Zr₃Ni₂IrZn₃ [P6̄2m]
functional: DFT (r2SCAN)
average QTAIM charge of Zr: 1.55 e
average QTAIM charge of Ni: -1.30 e
average QTAIM charge of Ir: -1.37 e
average QTAIM charge of Zn: -0.23 e

NbMoN₂ [Pmma]
functional: PBEsol+DMFT
maximum long-time d-shell magnetic moment in the paramagnetic phase: 0.109 μ_B
largest unscreened (instantaneous) d-shell local moment: 1.654 μ_B

chalcopyrite AgInSe₂, F on the Se site, in the growth regime where the defect forms most readily
functional: r2SCAN+rVV10 with HSE06 band edges
remark: further charges may be stable
defect formation enthalpy with the Fermi energy at midgap: 1.07 eV

C₆H₄CsNO₃ [P2₁/c], Cl on the O site, Wyckoff 4e, x = 0.14, y = 0.49, z = 0.16, equilibrated with the competing phases the compound would decompose into
functional: r2SCAN+rVV10 with HSE06 band edges
remark: further charges may be stable
defect formation enthalpy with the Fermi energy at midgap: 2.80 eV